{"formula": "ferruccite (sodium borofluoride)", "sg": "Cmcm, orthorhombic", "xc": "PBE0", "volume of the conventional unit cell [Å³]": 295.7, "number of formula units Z": 4}
{"formula": "NiAgP", "sg": "F-43m, cubic", "xc": "LAK", "unit cell volume (Z = 4) [Å³]": 190.6}
{"formula": "orthorhombic tridymite (silicon(IV) oxide)", "sg": "C2221, orthorhombic", "xc": "GGA-PBEsol", "volume of the unit cell (Z = 8) [Å³]": 366.4}
{"formula": "Nb13W3", "sg": "Amm2", "xc": "r²SCAN", "unit-cell volume [Å³]": 561.3, "number of atoms in the cell": 32}